Calculated properties

[PBEsol] Fe5B2 in Cmmm: spin-resolved e-ph coupling parameter λ (minority spin) = 0.44, minority-spin transport electron-phonon coupling constant = 0.44
[PBEsol + SOC] Th2Tl in I4/mcm: electron-phonon coupling strength = 0.40, percentage of the electron-phonon coupling constant λ from the three lowest branches = 29 %, Tc = 0.15 K, anisotropic Tc = 0.16 K, critical temperature Tc estimated with McMillan's equation = 0.17 K, Tc (Allen-Dynes) = 0.18 K
[r²SCAN] Tb3Cu4Si4 in Immm: electron-phonon coupling strength = 0.17, percentage of the electron-phonon coupling constant λ from the three lowest branches = 15 %, superconducting transition temperature neglecting 4f magnetic moments = 0.00 K, SC transition temperature including gap anisotropy in the absence of 4f moments = 0.00 K, γ (with electron-phonon mass enhancement) = 6.0 mJ/(K² mol of formula units), density of states at the Fermi level for both spins = 0.20 per eV per atom
[r²SCAN] CaBe2Ge2 in P4/nmm: electron-phonon coupling strength = 0.27, percentage of the electron-phonon coupling constant λ from the three lowest branches = 14 %, Tc = 0.00 K, anisotropic Tc = 0.00 K, γ (with electron-phonon mass enhancement) = 2.0 mJ/(K² mol of formula units), density of states at the Fermi level for both spins = 0.13 per eV per atom
[r²SCAN] ScAg2 in I4/mmm: electron-phonon coupling strength = 0.15, percentage of the electron-phonon coupling constant λ from the three lowest branches = 39 %, Tc = 0.00 K, anisotropic Tc = 0.00 K, γ (with electron-phonon mass enhancement) = 2.9 mJ/(K² mol of formula units), density of states at the Fermi level for both spins = 0.36 per eV per atom
[PBEsol + SOC] NaZr2AsTe2 in R-3m: electron-phonon coupling strength = 0.45, percentage of the electron-phonon coupling constant λ from the three lowest branches = 38 %, Tc = 0.51 K, anisotropic Tc = 0.61 K, critical temperature Tc estimated with McMillan's equation = 0.59 K, Tc (Allen-Dynes) = 0.60 K
[r²SCAN] YCoC2 in Amm2: electron-phonon coupling strength = 0.26, percentage of the electron-phonon coupling constant λ from the three lowest branches = 22 %, Tc = 0.00 K, anisotropic Tc = 0.00 K, γ (with electron-phonon mass enhancement) = 3.9 mJ/(K² mol of formula units), density of states at the Fermi level for both spins = 0.33 per eV per atom